First-principles data

Al<sub>3</sub>Ir (10-10) (No. 194) by RPBE (remark: on (10−10), nearest to Al and Ir) -> energy of H2O's fragments side by side in RPBE -1.20 eV